{"compound": "yttrium gold germanide (Y2AuGe)", "space_group": "Amm2", "method": "r2SCAN-L", "unit cell volume [Å³]": 190.0, "number of atoms in the cell": 8}